DFT results

HSE06 gives monoclinic Rb$_{4}$Pd$_{2}$Se$_{3}$S (Cm, #8) (remark: doubtful) an average electron effective mass of 0.61 m_0.
PBEsol predicts that wolframite InNbO$_{4}$ (uniaxial [010] strain of +1.5%) has an average electron effective mass of 1.10 m_0.
r²SCAN gives triclinic sodium silver copper fluoride Na$_{2}$AgCuF$_{8}$ (P$\bar{1}$, #2) an average electron effective mass of 3.70 m_0.
r²SCAN gives BaHfSi3O9 (#188) an average electron effective mass of 0.67 m_0.
r2SCAN+rVV10 predicts that tetragonal thallium indium gallium bromide TlInGa$_{2}$Br$_{8}$ (I$\bar{4}$m2, #119) has an average electron effective mass of 0.69 m_0.
r2SCAN+rVV10 gives triclinic C$_{12}$H$_{16}$NiS$_{8}$ (P1, #1) an average electron effective mass of 0.98 m_0.
r²SCAN gives monoclinic sodium scandium plutonium selenide Na$_{3}$Sc$_{2}$PuSe$_{6}$ (C2/m, #12) an average electron effective mass of 9.10 m_0.
r2SCAN+rVV10 gives tetragonal Tl$_{5}$Se$_{2}$Cl (P4/ncc, #130) an average electron effective mass of 0.40 m_0.
r2SCAN+D4 gives trigonal GaAlAsSb (P3m1, #156) an average electron effective mass of 0.16 m_0.
r2SCAN+rVV10 predicts that monoclinic rubidium sodium scandium chloride RbNaScCl$_{5}$ (C2/c, #15) has an average electron effective mass of 3.40 m_0.
PBEsol predicts that monoclinic Ga$_{4}$Al$_{2}$AsSb$_{5}$ (C2, #5) (+0.5% biaxial strain parallel to (001)) has an average electron effective mass of 0.03 m_0.
r²SCAN predicts that rhombohedral calcium molybdenum tungsten oxide Ca$_{6}$MoWO$_{12}$ (R$\bar{3}$, #148) (remark: doubtful) has an average electron effective mass of 4.35 m_0.